CaN₆Re₂Sr₃ in P-3m1 by r²SCAN → ab-plane hole mass 1.9 m_0, c-axis hole mass mh,c 1.8 m_0
Zr5FeSb3 in P63/mcm, Co substituting for Fe, 1 in 4 by r²SCAN (remark: doubtful) → M_tot per cell 6.42 μ_B
ZnGaAsS in R3m, holes by r2SCAN + SOC → maximum S²σ/τ at 300 K 6.2 ×10¹⁰ W/(m K² s), maximum S²σ/τ at 600 K 20 ×10¹⁰ W/(m K² s), maximum S²σ/τ at 900 K 36 ×10¹⁰ W/(m K² s)
Sc2NbN3 in I4/mmm, (110) surface by r²SCAN (remark: on (110), N next to Nb, H to N) → r2SCAN energy of NH₃ fragments coadsorbed on neighboring sites -0.43 eV
S₂SeSn₃ in P-3m1 by r2SCAN + SOC (remark: The undoped crystal's own electrons and holes change the coefficient by 10 μV/K or more up to 10¹⁹ per cm³ at 300 K, up to 10²⁰ at 600 K and up to 10²⁰ at 900 K, and the second set's often at heavier doping and lower temperature too. Those values, of which some even have their sign reversed, hang on the gap, and on giving electrons and holes the same relaxation time. r2SCAN usually makes a gap too narrow. HSE06 gives these bands a gap of 0.16 eV) → intrinsic σ/τ at 600 K 5.7 ×10¹⁸ per Ω m s, intrinsic σ/τ at 900 K 14 ×10¹⁸ per Ω m s
C₃N₂Ti₈ in C2/m by r²SCAN → minimum distance between any two atoms 2.070 Å
Ba2Pt3Ag8Cd6 in R-3m, (10-11) surface by RPBE (remark: on (10−11), C next to Pt, O to Ag, Ba and Cd) → RPBE energy of CO₂ fragments coadsorbed on neighboring sites -0.23 eV
Mg₁₄MnO₁₆Zn in P4/mmm by HSE → max abs(m) in Mn atomic spheres 4.16 μ_B
L12 Ni3Sn in Pm-3m by WC → elastic stiffness constant C44 111.5 GPa, Voigt-Reuss-Hill Poisson ratio ν_VRH 0.299, speed of sound (longitudinal, polycrystalline) 5.627 km s⁻¹, transverse elastic wave velocity in the polycrystal 3.012 km s⁻¹, elastic Debye temperature θD 429.8 K
Ba₇Pt₃Sr in Cm by r2SCAN+rVV10 → number of interstitial electrons per formula unit 0.17
ordered GeTe₀.₅Se₀.₅ in R3m, point defect Se_Ge, at (0, 0, 0.17) on Wyckoff site 3a, growth optimized to form this defect by r2SCAN+rVV10 with HSE06 band edges (remark: further charges may be stable) → defect formation energy at the valence band maximum (q = 0) 0.70 eV, defect formation energy at the valence band maximum (q = -2) 0.85 eV, defect formation energy at the valence band maximum (q = -4) 1.41 eV
CHf₂ in Fd-3m, NM calculation by r²SCAN → bulk modulus K 153 GPa
Ca₂LaN₄Ta in Pmn2₁ by r²SCAN → stiffness matrix element C11 154 GPa, stiffness matrix element C12 104 GPa, stiffness matrix element C13 87.6 GPa, stiffness matrix element C22 144 GPa, stiffness matrix element C23 80.2 GPa, stiffness matrix element C33 83.4 GPa
Br₃O₁₀Se₂Y₅ in C2/m by r2SCAN shifted to the HSE06 gap → principal refractive index at 589 nm (axis inclined 29° to c) 1.94, refractive index n along [010] at λ = 589 nm 2.01, real part of the refractive index at 589 nm with the electric field 27° off the a axis 2.04
NScZr in P-6m2 by r²SCAN → D(E) averaged from about 0.2 eV below to about 0.2 eV above EF 0.336 states/eV per atom, direction-averaged Drude plasma frequency 2.179 eV, in-plane Drude plasma frequency 2.485 eV, unscreened plasma frequency along c 1.374 eV, ρ0λ averaged over transport directions 34.90 10⁻¹⁶ Ω m², ρλ perpendicular to the c-axis 29.44 10⁻¹⁶ Ω m²
amorphous Sn64Zn25Ge11 oxide by r2SCAN+rVV10 (remark: a learned potential made the glass; this method failed its lab check; its conductivities tend to be low) → Allen–Feldman thermal conductivity κAF at 300 K 0.790 W/mK, thermal diffusivity (300 K) 0.314 mm²/s
MgPt₂Sr₂ in Immm by r²SCAN → 5d orbital population per Pt atom (occupied states) 9.5, DOS-weighted average of E − EF over occupied Pt 5d states -3.03 eV
Ba₂CoO₆Pa in Fm-3m by r2SCAN+U → Bader volume averaged over Ba sites 21.6 Å³, Bader volume averaged over Co sites 7.5 Å³, Bader volume averaged over Pa sites 14.7 Å³, Bader volume averaged over O sites 12.5 Å³
O₄PdPu in P2₁/c by r²SCAN → hull distance 107 meV/atom, cohesion energy 5.02 eV/atom, mass per unit volume 8.55 g/cm3, formation enthalpy with spin-orbit coupling -1.956 eV/atom
CrF₈Na₂Rb in P-1 by r2SCAN+U → volume per atom 14.2 Å³ per atom
Bi₂O₆Se in Ccce, point defect Oᵢ, at the chemical potentials of the host's decomposition phases by r2SCAN with HSE06 band edges (remark: further charges may be stable) → defect formation energy at mid-gap 1.68 eV
AuBa₈Sn₂ in C2/m, Sn-119 Moessbauer spectrometry by r²SCAN → Sn IS vs. CaSnO₃ or SnO₂ 1.93 mm/s, asymmetry parameter of the electric field gradient at Sn 0.85
AsCuSr in P6₃/mmc by r²SCAN → electronic contribution to the dielectric constant 11.8, ε_ion 6.52, n 3.44, Δn 0.744, normal-incidence reflectance below the band gap 0.302, αel 12.5 Å³ per formula unit
Mg3CdPo4 in P-43m by r2SCAN+rVV10 → 4d orbital population per Cd atom (occupied states) 10, band center ε_4d − E_VBM of occupied Cd states -8.09 eV, 6p orbital population per Po atom (occupied states) 5.2, band center ε_6p − E_VBM of occupied Po states -1.56 eV